Formula	Symmetry	Functional	Colour CIELAB (L*)	Colour CIELAB (a*)	Colour CIELAB (b*)	Colour CIELAB (C*)
Ag₃Ga	#44	DFT (r2SCAN)	90	0.00	-2	2
Ag₅In	#38	DFT (r2SCAN)	93	0.00	3	3
Li₁₅Si₄	#220	DFT (r2SCAN)	71	-4	4	6
YbIrGe₃	#107	DFT (r2SCAN)	78	4	5	7
La3ScMg2	P4/mmm	DFT (r2SCAN)	81	2	1	2
Ca2Cu9Zn3	C222	DFT (r2SCAN)	87	4	10	11
Hf₂CuAuGa₂	#156	DFT (r2SCAN)	77	0.00	4	4
LaMg₄Zn₈	#139	DFT (r2SCAN)	90	-1	1	2
NaAgCl3	R-3c	DFT (r2SCAN)	48	-4	14	14
CaScSn2	Amm2	DFT (r2SCAN)	74	-3	-3	4
SrPt₂Al	#62	DFT (r2SCAN)	80	1	0.00	1
Ti₃PdN	#140	DFT (r2SCAN)	75	2	-2	3
Y5GaS4	I4/m	DFT (r2SCAN)	67	3	7	8
TbPtGe	#62	DFT (r2SCAN)	72	0.00	6	6
Ba₂Pt₃Zn₅	#72	DFT (r2SCAN)	81	1	7	7
Sc4PbC2S	P-6m2	DFT (r2SCAN)	73	1	7	7
Ti5Si3C	P63/mcm	DFT (r2SCAN)	77	-3	4	5
CaPd4SnP2	P4/mmm	DFT (r2SCAN)	75	3	16	17
Ca2MgGa2	C2/m	DFT (r2SCAN)	82	-2	9	9
Li₃Rh₂Ga₃	#160	DFT (r2SCAN)	81	0.00	9	9
RuPt₄	#166	DFT (r2SCAN)	91	0.00	3	3
Gd₂RuOsP₂O₂	#115	DFT (r2SCAN)	71	1	6	6
La8InAl2	Immm	DFT (r2SCAN)	85	0.00	1	1
Sn₄BiSb	#47	r2SCAN+rVV10	93	-1	-3	3
Y₃Co₂Ni	#123	DFT (r2SCAN)	74	3	2	3
CaPd₄Zn₂In	#166	DFT (r2SCAN)	76	7	5	9
Zr₂RuAu	#123	DFT (r2SCAN)	75	2	5	6
Sc₅TiAs₆	#12	DFT (r2SCAN)	72	0.00	0.00	0.00
CaMg3Pd	Pnma	DFT (r2SCAN)	92	-1	8	8
Sr₃PtP₄	#71	DFT (r2SCAN)	65	5	4	6
Ca₂La₄Sb₃O₂	#139	r2SCAN+rVV10	60	-5	-10	11
AcIrBeN	P4/nmm	DFT (r2SCAN)	78	-4	13	14